- Be5(BF4)2F8 in C2: r²SCAN conventional cell volume 554.8 Å³, number of atoms in the cell 46
- Al2PSb in Pmn21: GGA-PBEsol volume of the conventional unit cell 195.0 Å³, number of atoms in the cell 8
- Al2HfSe4 in P3m1: r²SCAN volume of the conventional unit cell 185.8 Å³, number of atoms in the cell 7
- YTl2InCl6 in R3: HSE unit cell volume (hexagonal axes) 1056 Å³, number of atoms in the cell 30
- V2Sn3S6Se4 in P3m1: r2SCAN+D3(BJ) volume of the conventional unit cell 333.2 Å³, number of atoms in the cell 15
- CsNa2NbO4 in I-42m: r²SCAN unit cell volume (Z = 2) 286.6 Å³, volume per atom 17.91 Å³
- zinc metasilicate in Cm: rigid-ion Morse (force field) unit-cell volume (Z = 4) 200.7 Å³, volume per atom 10.03 Å³
- CoCu in R-3m: EAM (force field) volume of the unit cell (hexagonal axes, Z = 6) 137.9 Å³
- dinickel silicide in Fm-3m: GGA-PBEsol unit cell volume (Z = 4) 145.1 Å³
- SrMn2P2 in Fmmm: r²SCAN (remark: doubtful) unit-cell volume (Z = 4) 347.1 Å³
- brianite (Na2CaMg(PO4)2): r²SCAN cell volume (Z = 4) 630.6 Å³
- CaTiN2 in P4/nmm: r²SCAN volume of the conventional unit cell (8 atoms) 107.5 Å³